First-principles data

1. F4LaLi in I4_1/a, no. 88: r2SCAN mean phonon Γ/ω (r2SCAN, 300 K) 3.0 %, largest principal value of the r2SCAN BTE lattice thermal conductivity tensor at room temperature 3.83 W/m-K, phonon mean free path at 50% cumulative lattice thermal conductivity at room temperature (BTE, r2SCAN) 31.4 nm, isotopically pure average lattice thermal conductivity at room temperature (r2SCAN, BTE) 3.22 W/m-K, four-phonon scattering fraction for heat-carrying modes at room temperature from the Boltzmann transport equation with r2SCAN 10 %